First-principles data

formula; space group; theory; remark; result
Sb1 Se3 Si1; R-3, #148; r2SCAN + SOC; The undoped crystal's own electrons and holes change the coefficient by 10 μV/K or more up to 10¹⁹ per cm³ at 900 K, and the second set's often at heavier doping and lower temperature too. Those values hang on the gap, and on giving electrons and holes the same relaxation time. r2SCAN usually makes a gap too narrow. HSE06 gives these bands a gap of 0.89 eV; "intrinsic thermopower at 600 K -249 μV/K; intrinsic thermopower at 900 K -106 μV/K"
Ag2 Cd1 Se2 Te2 Zr1; Fmm2, #42; PET-OMAD-S (machine-learned potential); -; lowest Γ-point phonon frequency excluding acoustic modes (imaginary reported as negative) 19.45 cm^-1
Ca3Ag4Bi4; Immm; r2SCAN+rVV10; -; heat of formation -0.47 eV per atom
Ga2Al2GeO8; C2/m; DFT-r2SCAN; -; "effective hole mass along a direction tilted 9° from the normal to the a–b plane 3.6 mₑ; hole mass along the b-axis 4.8 mₑ; mh at 9° to [100] 22 mₑ"